Zr2ZnC (space group Cmcm) by r2SCAN → volumetric mass density 6.60 g/cm^3, decomposition energy ΔE_d (compound minus competing phases) 11 meV per atom, cohesive energy (E_coh) 5.80 eV atom⁻¹, D(E_F) 0.37 per eV per atom
LaInSe2 (space group R-3m) by PET-OMAD-S (machine-learned potential) → Voigt–Reuss–Hill shear modulus 11.97 GPa, Young's modulus (Voigt–Reuss–Hill average) 33.06 GPa, Poisson's ratio ν_H in the Hill approximation 0.381, polycrystalline longitudinal sound velocity 3.306 km s⁻¹, v_t (polycrystal) 1.450 km s⁻¹, Θ_D (elastic) 156.8 K
Zr4RhCu (space group P4/mmm) by r2SCAN → shortest Zr–Rh bond length 2.84 Å, shortest Zr–Cu bond length 2.87 Å
Mo4GaB4 (space group Immm) by r2SCAN → formation energy -0.42 eV atom⁻¹
RbAgS (space group P-6m2) by PBEsol → calculated band gap 0.20 eV
La2Pt4Ga3As (space group P-4m2) by r2SCAN → V_zz(La) -4.21 ×10²¹ V/m², La quadrupolar asymmetry parameter η_Q 0.70, absolute value of eQV_zz/h at the lanthanum nucleus 21.0 MHz, position of the highest-frequency peak in the lanthanum NQR spectrum 4.27 MHz, V_zz(As) -6.13 ×10²¹ V/m², As quadrupolar asymmetry parameter η_Q 0.00
Li4Mg2Bi2Se (space group P-3m1) by HSE06 → calculated band gap 1.47 eV
AgIrAsO6 (space group P-31c) by r2SCAN → pressure coefficient dω/dp of the highest optical phonon 1.0 cm-1/GPa, mode Grüneisen parameter γ(ω_max) 0.11, smallest Gruneisen parameter of phonon modes at 50 cm-1 and above -0.24, bulk modulus B 72 GPa